Calculated properties

With r²SCAN+rVV10, we obtain for boron fluoride oxide [Cm] a calculated smallest direct gap of 7.89 eV. With r2SCAN meta-GGA, we obtain for LaNiAgP2 [P4/nmm] a ⟨ε2^inter⟩ (800–2500 nm) of 20. With r²SCAN shifted to the HSE06 gap, we obtain for Ta2Co2GaSb [I-42d] a calculated absorption onset relative to the band gap of 0.37 eV, an E_onset (direct absorption, α = 10/μm) of 2.11 eV, an α_dir(589 nm) of 9.9 per μm and an ideal solar cell efficiency η (thickness L = 0.5 μm, direct absorption) of 23.1 %. Calculations on CsRbSiSe3 [C2/m] with r²SCAN + SOC yield a band gap Eg including spin-orbit coupling (r2SCAN) of 2.53 eV. Calculations on Ca2NpS4 [Pbam] with r2SCAN meta-GGA yield a spin splitting between the valence band edges of 0.86 eV and an opposite-spin conduction band edge above the CBM of 0.91 eV. Calculations on Sb-doped Au with r2SCAN meta-GGA yield a concentration derivative of the stacking fault energy of -6.535 mJ/m² per at.%, a stacking fault energy of the pure metal of 32.428 mJ/m² and a change in crystal volume due to one solute atom of 7.195 Å³. With HSE06 hybrid DFT, we obtain for the (010) Tl2Cu2HfSe4 surface [C2/m] (thickness t = 7.7 Å) a surface energy σ of 0.3 J m-2. Calculations on apatite-type Sr5(PO4)3Br with r²SCAN shifted to the HSE06 gap yield an E_onset (direct absorption, α = 1/μm) of 7.07 eV, a calculated absorption onset relative to the band gap of 0.36 eV, an E_onset (direct absorption, α = 10/μm) of 7.73 eV, an α_dir(589 nm) of 0.00 per μm and an ideal solar cell efficiency η (thickness L = 0.5 μm, direct absorption) of 0.0 %. Calculations on iodine at the selenium position in GeAsSe [Pnna] with r²SCAN+rVV10 with HSE06 band edges (remark: further charges may be stable) yield a (−/+) thermodynamic transition level above the valence band edge of 1.54 eV and a (−/+) thermodynamic transition level below the conduction band edge of 0.72 eV. With HSE06 hybrid DFT, we obtain for ScTi2NbO7 [Cmcm] (in the unit cell of Lu2ScNbO7) a maximum local spin moment of 0.875 μ_B. Calculations on Y5AgZn2 [I4/mcm] with r2SCAN meta-GGA yield a ⟨q_Bader⟩(Y) of 1.27 e, a ⟨q_Bader⟩(Ag) of -2.59 e and a ⟨q_Bader⟩(Zn) of -1.88 e. Calculations on a neutral selenium vacancy defect in cobalt phosphoselenide [P2_13] (calculated in a cell of 48 atoms) with HSE06 hybrid DFT yield a calculated width of the largest electronic gap close to EF of 1.084 eV and a calculated energy gap between occupied and unoccupied states of 1.084 eV. With HSE06 hybrid DFT, we obtain for MgBe3Se4 [P-4m2] a calculated smallest direct gap of 3.49 eV, a bandgap calculated with spin–orbit coupling (SOC) of 3.36 eV, a theoretical density of 3.97 g cm⁻³ and an E_compound − E_competing phases of 54 meV atom⁻¹. Calculations on a neutral Cu vacancy in LaCuOSe [P4/nmm] (Cu-rich) with r2SCAN meta-GGA yield an energy of formation of 0.0 eV. With r2SCAN meta-GGA, we obtain for the (10-11) RbBeNbO4 surface [P31c] a surface energy σ of 0.8 J m-2. Calculations on YAu4GaAl2 [R-3m] with r2SCAN meta-GGA yield an electric field gradient Vzz at Al of 3.30 ×10²¹ V/m², an EFG asymmetry parameter η at the Al site of 0.00, an absolute value of eQV_zz/h at the aluminum nucleus of 11.7 MHz and a highest nuclear quadrupole resonance frequency of aluminum of 3.51 MHz. With DFT (PBEsol), we obtain for Hf3TaC4 [Pmmm] an incompressibility of 273 GPa. With r2SCAN meta-GGA, we obtain for BaCu2Si2O7 [Pnma] (at 300 K) a frequency at 50% cumulative lattice thermal conductivity of 55 1/cm and a frequency at 90% cumulative lattice thermal conductivity of 257 1/cm. With rev-vdW-DF2, we obtain for (CH3Cl)2(Cl2) [C2/m] a theoretical density of 1.50 g cm⁻³ and an E_compound − E_competing phases of 175 meV atom⁻¹. Calculations on Ba2Mn2As2O [C2/m] with r2SCAN meta-GGA yield a gravimetric heat capacity at constant volume (298 K) of 0.298 J/g·K. Calculations on sodium tetrachloroberyllate [Pnma] with diffusion Monte Carlo on cohesion (with LDA's fixed nodes) yield an atomisation energy per atom calculated with diffusion QMC of 3.529 eV atom⁻¹. Calculations on the LaS(100) [Fm-3m]/TaC(100) [Fm-3m] interface, coincidence cell 2 with r²SCAN+rVV10 yield a work of separation per unit area of 1.34 J m-2, a shortest interatomic distance across the interface of 2.66 Å and a contact potential difference Φ(LaS) − Φ(TaC) of -1.43 eV. Calculations on CB electrons in stephanite (Ag5SbS4) with r²SCAN + SOC (remark: The undoped crystal's own electrons and holes change the coefficient by 10 μV/K or more up to 10¹⁸ per cm³ at 900 K, and the second set's often at heavier doping and lower temperature too. Those values hang on the gap, and on giving electrons and holes the same relaxation time. r2SCAN usually makes a gap too narrow. HSE06 gives these bands a gap of 1.54 eV) yield a maximum power factor per unit relaxation time (PF/τ) at 900 K of 24 ×10¹⁰ W/(m K² s). With r2SCAN meta-GGA, we obtain for La4Ta11VO36 [P1] (element: O) a surface oxygen vacancy formation energy of 1.65 eV. With r²SCAN+U, we obtain for ZnFeGe2O6 [P2_1/c] a magnetic moment of 0.0 μB/atom. With r²SCAN+U, we obtain for Ni2PtUO8 [Cmmm] a number of electrons in occupied 3d states per Ni atom of 8.1, a barycentre of the filled part of the Ni 3d band referenced to the Fermi energy of -3.13 eV, a number of electrons in occupied 5d states per Pt atom of 7.3, a barycentre of the filled part of the Pt 5d band referenced to the Fermi energy of -4.83 eV, a number of electrons in occupied 6d states per U atom of 1.6 and a barycentre of the filled part of the U 6d band referenced to the Fermi energy of -4.49 eV. Calculations on TlEu(SO4)2 [P2/c] with r2SCAN meta-GGA yield a Eu local moment of 6.00 μ_B. Calculations on CB electrons in NbVO5 [Pnma] with r²SCAN + SOC yield an absolute Seebeck coefficient S(T = 300 K) at doping level N = 1e+18 cm⁻³ of -508 μV/K, an absolute Seebeck coefficient S(T = 300 K) at doping level N = 1e+19 cm⁻³ of -313 μV/K, an absolute Seebeck coefficient S(T = 300 K) at doping level N = 1e+20 cm⁻³ of -139 μV/K and an absolute Seebeck coefficient S(T = 300 K) at doping level N = 1e+21 cm⁻³ of -45 μV/K. Calculations on Ba11Nb6S28 [P1] with r²SCAN+rVV10 yield a modulus of rigidity of 18.3 GPa, an elastic modulus of 48.2 GPa, a Poisson's ratio ν of 0.32, a theoretical density of 4.30 g cm⁻³, a bulk modulus under hydrostatic loading of 43.5 GPa and a universal anisotropy index A^U of 0.86. Calculations on wurtzite magnesium telluride [P6_3mc] with PBEsol on HSE06 bands + SOC yield an orientation-averaged electron mobility at 300 K of 425.1 cm² V⁻¹ s⁻¹, a μn (⊥ c, T = 300 K) of 423.9 cm² V⁻¹ s⁻¹, a μn (∥ c, T = 300 K) of 427.5 cm² V⁻¹ s⁻¹, a direction-averaged hole drift mobility at 300 K of 28.03 cm² V⁻¹ s⁻¹, a μh in the basal plane at 300 K of 26.61 cm² V⁻¹ s⁻¹ and a μh along c at 300 K of 30.87 cm² V⁻¹ s⁻¹. With r2SCAN meta-GGA, we obtain for Sr3Pt8Ag [R3m] an imaginary part of the interband dielectric function at 3 eV of 11 and an imaginary part of the interband dielectric function at 5 eV of 5.5. Calculations on Na2Pb3Cl8 [C2/m] with r²SCAN + SOC yield a spin splitting ΔEVB of 0.00 meV, a valence-band spin-splitting strength αv of 0.00 eV Å, a SOC-induced conduction-band spin splitting of 0.00 meV and a CB spin-splitting coefficient α of 0.00 eV Å.